Computed values

CuMn(OH)₂F₂ [Cc] by DFT-r2SCAN → unit-cell volume (32 atoms) 299.2 Å³
Li₂In₂Sn [P3̄m1] by r²SCAN+rVV10 → volume of the conventional unit cell 106.2 Å³, number of formula units Z 1
B1 CdS by SCAN+rVV10 → volume of the unit cell 160.9 Å³, number of atoms in the cell 8
Y₂Ni₂Cu [Immm] by DFT-PBEsol → unit cell volume (10 atoms) 172.6 Å³
HfWMn₂ [P4/mmm] by DFT-r2SCAN → volume of the unit cell 57.04 Å³, number of atoms in the cell 4
InAlN₂ [P6̄m2] by DFT-PBEsol → unit cell volume 50.34 Å³, number of formula units Z 1
Cd₂SnSe₄ [P1] by r²SCAN+rVV10 → unit cell volume 398.6 Å³, number of formula units Z 2, volume per atom 28.47 Å³
Al₄O₄I₃Br [Cm] by r²SCAN+D3(BJ) → volume of the conventional unit cell 457.1 Å³, number of atoms in the cell 24
Cs2Mn3Te4 [Ibam] by DFT-PBE → unit cell volume 1275 Å³, number of formula units Z 4
Hf₈Pd₉Sn₇ [F4̄3m] by DFT-r2SCAN → cell volume V 2011 Å³, number of atoms in the cell 96, volume per atom 20.95 Å³
Hf₃TaMn₄ [P4/mmm] by DFT-PBEsol → unit cell volume 118.6 Å³, number of formula units Z 1, volume per atom 14.82 Å³
HfNb₄N₅ [Immm] by PET-MAD-S 1.6 (machine-learned potential) → cell volume (Z = 2) 220.1 Å³
W₂GeSi [P6̄m2] by DFT-PBEsol → unit cell volume 60.52 Å³, number of formula units Z 1
TiOF [Pmn21] by r²SCAN+U → conventional cell volume (Z = 2) 70.20 Å³
SnO₂ [I4̄2d] by PET-OMAD-S (machine-learned potential) → unit cell volume 261.2 Å³, number of formula units Z 4
HfO(CO3) [P-6m2] by r²SCAN+rVV10 → unit cell volume 75.48 Å³, number of atoms in the cell 6
KLi₂SbS₄ [I4̄2m] by DFT-r2SCAN → cell volume 384.2 Å³, number of formula units Z 2, volume per atom 24.01 Å³
Ba₃Ca [P6₃/mmc] by DFT-PBEsol → unit-cell volume 385.7 Å³, number of atoms in the cell 8
Ba4Mn4MoO3(PO4)(P2O7)3 [P1] by r²SCAN+U → volume of the unit cell 593.1 Å³, number of formula units Z 1
CoNi₃Mn₄ [Im3̄m] by PET-OMat-S (machine-learned potential) → unit cell volume (Z = 2) 195.5 Å³, volume per atom 12.22 Å³
CoRuAl₂ [P4/mmm] by DFT-PBEsol → conventional cell volume 49.17 Å³, number of formula units Z 1
GaBAs₂ [R3m] by DFT-PBE → unit-cell volume (hexagonal axes, 12 atoms) 225.6 Å³, volume per atom 18.80 Å³
Sr2HfZrO6 [P4/mcc] by DFT-PBE → unit cell volume 281.6 Å³, number of atoms in the cell 20
Mo₃ReS₈ [P6̄m2] by GFN1-xTB (tight binding) (remark: doubtful: it relaxed to a cell whose proportions differ from the given one's by over 8%) → cell volume 213.0 Å³, number of formula units Z 1